First-principles data

We ran DFT (PBEsol) on trigonal Cu₈Pt₃Ni in P3̄m1 and found that its unit cell volume is 148.3 Å³, its number of atoms in the cell is 12 and its volume per atom is 12.36 Å³.
When monoclinic NaKSO₄ in Cc is calculated with DFT (r2SCAN), the unit cell volume is 434.0 Å³, the number of atoms in the cell is 28 and the volume per atom is 15.50 Å³.
When orthorhombic AlCuSTe in Pmm2 is calculated with MACE-MPA-0 (machine-learned potential), the unit cell volume is 92.81 Å³ and the number of atoms in the cell is 4.
When Pt2GaSi in P21/m is calculated with DFT (PBEsol), the unit cell volume (Z = 2) is 122.1 Å³ and the volume per atom is 15.26 Å³.
When AgPAsI in Pmm2 is calculated with DFT (PBEsol), the unit cell volume is 91.89 Å³, the number of atoms in the cell is 4 and the volume per atom is 22.97 Å³.
We ran DFT (LDA) on Ca6S5 in C2/m and found that its unit cell volume (22 atoms) is 521.0 Å³.
We ran SCAN+rVV10 on AlB2N3 in Cm and found that its unit cell volume (Z = 2) is 102.6 Å³ and its volume per atom is 8.550 Å³.
When orthorhombic Au₂Sr₃Ba₂O₈ in Fmm2 is calculated with SevenNet-l3i5+D3(BJ) (machine-learned potential), the unit cell volume (Z = 4) is 976.2 Å³ and the volume per atom is 16.27 Å³.
When tetragonal BiNbHf₂ in P4/mmm is calculated with PET-OMat-S (machine-learned potential), the unit cell volume (Z = 1) is 87.17 Å³.
We ran DFT (r2SCAN) on TiW2TaC4 in P2/m and found that its unit cell volume (8 atoms) is 84.07 Å³.
We ran OFR2 on TiRh in P4/mmm and found that its unit cell volume (2 atoms) is 29.06 Å³ and its volume per atom is 14.53 Å³.
We ran HSEsol on Hf2TaC2 in R-3m and found that its unit cell volume (hexagonal axes) is 207.5 Å³ and its number of formula units Z is 3.
When orthorhombic Mo₄Nb₃Ti in Pmmm is calculated with DFT (r2SCAN), the unit cell volume is 131.4 Å³ and the number of formula units Z is 1.
We ran r2SCAN0 on tetragonal PtTiCa₂O₆ in I4/m and found that its unit cell volume is 223.5 Å³ and its number of atoms in the cell is 20.
When tetragonal NiRuW₂ in P4/mmm is calculated with DFT (LDA), the unit cell volume is 53.83 Å³ and the number of formula units Z is 1.
We ran DFT (r2SCAN) on cubic LiTi in Pm3̄m (remark: doubtful) and found that its unit cell volume is 33.09 Å³, its number of formula units Z is 1 and its volume per atom is 16.55 Å³.